Computed values

According to r²SCAN+rVV10, C11H14N2OS (No. 2) has a C 2p electron count per atom (filled states) of 2.8, a carbon 2p band centre (filled states only, valence band top at zero) of -4.77 eV, a H 1s electron count per atom (filled states) of 0.6, a hydrogen 1s band centre (filled states only, valence band top at zero) of -5.40 eV, an O 2p electron count per atom (filled states) of 4.6 and an oxygen 2p band centre (filled states only, valence band top at zero) of -3.73 eV. According to HSE06 with spin–orbit coupling, holes in Y3ScO6 (Cmc21) has a (S²σ/τ)_max at T = 300 K of 11 ×10¹⁰ W/(m K² s), a (S²σ/τ)_max at T = 600 K of 18 ×10¹⁰ W/(m K² s) and a (S²σ/τ)_max at T = 900 K of 25 ×10¹⁰ W/(m K² s). According to DFT-HSE06, the (11-2) facet of Cu2MgSiSeS3 (No. 8) (Se-terminated, with Si beneath, from the bulk band edges) has a surface IP of 6.08 eV. Experiment gives Nb2CAs (P63/mmc) a resistivity of 130 μΩ cm (211 MAX phase, 300 K). At the DFT-r2SCAN level, Nb2CAs MAX phase (No. 194) shows an electrical resistivity along the a axis at 300 K of 20 μΩ-cm and a ρ_c(300 K) of 15 μΩ-cm. At the DFT-r2SCAN level, a neutral Sn vacancy (VSn) in Heusler Fe2TiSn (No. 225) (Sn-rich) (remark: ends as Fe on Sn's site beside a vacancy of Fe) shows a formation energy without structural relaxation of 4.65 eV and a total moment difference (final − initial) of 2.2 μ_B. According to DFT-r2SCAN, LaYAu2Si2 (P-3m1) has a d_NN(Au–Si) of 2.50 Å, a d_NN(Y–Au) of 3.11 Å and a d_NN(La–Si) of 3.26 Å. At the r²SCAN+rVV10 level, C20H22AuF6N2O6Sb (No. 2) shows an effective mass of holes in a direction inclined at 7° to [1−1−1] of 1.9 m_0, an effective mass of holes in a direction inclined at 26° to [111] of 9.4 m_0 and an effective mass of holes in a direction inclined at 11° to [01−1] of 45 m_0. At the DFT-PBEsol level, the (11-20) facet of ordered InP0.75Sb0.25 (No. 160) (4.3 Å film) shows a surface EA of 3.64 eV. At the r²SCAN+rVV10 with HSE06 band edges level, Mg-site Li (LiMg) in Mg2CdZn2Te5 (No. 119) (in the growth that favours it most) (remark: further charges may be stable) shows a formation energy at the VBM for charge state 0 of 0.99 eV and a formation energy at the VBM for charge state -1 of 1.19 eV. At the r²SCAN+U level, BiMnF5 (No. 15) (remark: elastically unstable) shows an elastic stiffness C44 of 29.7 GPa, an elastic stiffness C55 of 42.1 GPa, an elastic stiffness C66 of -0.8 GPa, an elastic stiffness C15 of 5.6 GPa, an elastic stiffness C25 of -7.9 GPa and an elastic stiffness C35 of -5.3 GPa. At the DFT-r2SCAN level, MnAl (No. 141) shows an imaginary part of the interband dielectric function at 3 eV of 13 and an imaginary part of the interband dielectric function at 5 eV of 8.4. According to DFT-r2SCAN, ScNi3P2 (C2/m) has a reflectivity (450 nm) of 45 %, a reflectivity (550 nm) of 48 %, a reflectivity (633 nm) of 49 % and a reflectivity (650 nm) of 49 %. According to DFT-r2SCAN, YIr3Si2 (No. 74) has a K_0 of 218 GPa. At the DFT-r2SCAN level, Y3Zn9Sn2 (No. 71) shows a 4d-projected local density of states at the Fermi level per eV per yttrium atom of 0.91, a 3d-projected local density of states at the Fermi level per eV per zinc atom of 0.011, a 5s-projected local density of states at the Fermi level per eV per tin atom of 0.022 and a 5p-projected local density of states at the Fermi level per eV per tin atom of 0.25. At the DFT-r2SCAN level, the (01-15) facet of ScPd4Al3 (No. 166) shows an E_surf of 1.43 J/m². At the DFT-r2SCAN level, hexagonal Laves phase TaCr2 shows an electronic DOS at the Fermi energy of 0.76 per eV per atom.